| Compound | Symmetry | System | Functional | Remark | Result |
|---|---|---|---|---|---|
| RbYbO₂ | R3̄m, #166 | - | r2SCAN | - | average electron effective mass 14.00 m₀ |
| Sr₂Al₆O₁₁ | Pnnm, #58 | O-site Cl, 4g site at (0.06, 0.3, 0), under growth conditions most favorable to the defect | r²SCAN with HSE06 band edges | further charges may be stable | formation energy ΔE_f with the Fermi level at the center of the bandgap 1.60 eV |